First-principles data

- Pt5Se4 [P21/c]: r²SCAN cell volume (18 atoms) 338.0 Å³
- TaFe2Ge [Fm-3m]: r²SCAN cell volume 204.7 Å³, number of atoms in the cell 16
- MgB2F8 [P-3m1]: PBE+D3(BJ) cell volume (11 atoms) 134.0 Å³
- PuMgNa2Te4 [P2/m]: r²SCAN+rVV10 cell volume 241.8 Å³, number of formula units Z 1
- BiMnRb [P4/nmm]: LDA (remark: not the ground state) cell volume 187.4 Å³, number of atoms in the cell 6
- NbLaS4 [I4_1/a]: GGA-PBEsol cell volume (24 atoms) 576.5 Å³
- AlVB4 [Immm]: r²SCAN cell volume 97.68 Å³, number of atoms in the cell 12
- Pd9CoFe2 [P4/mmm]: SevenNet-l3i5 (machine-learned potential) cell volume 177.5 Å³, number of formula units Z 1
- Cu4ZnGe2 [P4/mmm]: PET-OMat-S (machine-learned potential) cell volume (Z = 1) 100.7 Å³
- ZnCuAs [P6_3mc]: HSE12s cell volume (Z = 2) 109.4 Å³
- NaNbO3 (sodium niobate) [P4mm]: WC cell volume 62.16 Å³, number of formula units Z 1
- CdAgCsCl4 [P2_1/m]: r²SCAN+rVV10 cell volume (Z = 2) 408.0 Å³, volume per atom 29.14 Å³
- cubic PbTiO3 [Pm-3m]: PET-OMat-S+D3(BJ) (machine-learned potential) cell volume 61.35 Å³, number of formula units Z 1
- GeSiC2 [P-4m2]: LDA cell volume 42.97 Å³, number of atoms in the cell 4, volume per atom 10.74 Å³
- PdNi7Si8 [P-1]: r²SCAN cell volume 393.3 Å³, number of atoms in the cell 32, volume per atom 12.29 Å³
- Mg2Zn3S3Se2 [Cm]: GGA-PBEsol cell volume 434.0 Å³, number of formula units Z 2